formula & symmetry & method & remark & result \\
\hline
Ti$_{2}$VSi$_{2}$ & P4/mbm & r2SCAN meta-GGA & the magnetic order is undecided & net moment 0.00 μB per formula unit \\
Fe2Mn & P-3m1 & GGA-PBEsol & another spin order may be lower & net magnetic moment per formula unit 4.81 μB \\
PbCuO2 & Imma & SCAN & - & total magnetic moment 0.00 μB per formula unit \\
CsTlAu$_{2}$Br$_{6}$ & I$\bar{4}$m2 & HSEsol & - & total magnetic moment 0.00 μB/formula unit \\
MnCo$_{2}$Al & Fm$\bar{3}$m & DFT-LDA & - & magnetic moment per formula unit 4.01 μB \\
CsHgBSe$_{3}$ & Cmcm & HSEsol & - & total magnetic moment 0.00 μB/formula unit \\
AgBiRuO$_{4}$ & P2$_{1}$ & r2SCAN+rVV10 & - & net magnetic moment 0.1 μB per formula unit \\
Hf2MoVO8 & Cmm2 & GGA-PBE & another spin order may be lower & magnetic moment 3.0 μB/formula unit \\
VReAs$_{2}$ & P2$_{1}$/m & r2SCAN meta-GGA & - & magnetic moment 0.00 μB/formula unit \\
Ni$_{4}$Al$_{4}$SnGe & P3m1 & GGA-PBE & - & net magnetic moment 0.00 μB per formula unit \\
K$_{2}$YScO$_{4}$ & P2/m & r2SCAN meta-GGA & - & total magnetic moment per formula unit 0.00 μB \\
CoGa & R$\bar{3}$m & GGA-PBEsol & - & total magnetic moment per formula unit 0.72 μB \\
C15 YFe$_{2}$ & Fd$\bar{3}$m & BLYP & - & magnetic moment per formula unit 3.3 μB \\
CoTi$_{2}$Se$_{4}$ & C2/m & HSE06 hybrid DFT & other calculations of this phase find no net moment & magnetic moment 1.12 μB/formula unit \\
WPt3 & Pmmn & r2SCAN meta-GGA & - & net magnetic moment per formula unit 0.00 μB \\
Fe$_{8}$Ir & C2/m & GGA-PBEsol & another spin order may be lower & magnetic moment 19.13 μB/formula unit \\
Y$_{3}$PbVO$_{8}$ & Cmcm & r2SCAN meta-GGA & - & net magnetic moment per formula unit 0.00 μB \\
RuCo$_{3}$Ni$_{4}$Ge$_{4}$ & P3m1 & rMS-RPBEl & another spin order may be lower & magnetic moment 3.09 μB per formula unit \\
Fe2ScO6 & P-31m & GGA-PBE & - & magnetic moment 0.00 μB per formula unit \\
Th$_{10}$Pt$_{8}$Sn$_{5}$ & P4/mbm & r2SCAN meta-GGA & - & net magnetic moment 0.00 μB/formula unit \\
Pd$_{9}$Se & Cmmm & GGA-PBE & - & magnetic moment 0.77 μB per formula unit \\
RbMoReO$_{7}$ & Cmc2$_{1}$ & r2SCAN+U+rVV10 & - & net magnetic moment per formula unit 0.00 μB \\
MgAg$_{2}$CoF$_{7}$ & Ima2 & r2SCAN meta-GGA & - & magnetic moment 0.00 μB per formula unit \\
NaSnC6 & P-1 & r2SCAN+rVV10 & - & net magnetic moment 0.00 μB/formula unit \\